Calculated properties

When monoclinic Mg2Ge2As3P in C2 (temperature: 900, carriers: electrons, doping: 19) is calculated with DFT (r2SCAN), the effective polar-optical-phonon (POP) energy is 40 meV and the P-wave modulus M as provided to AMSET is 103 GPa.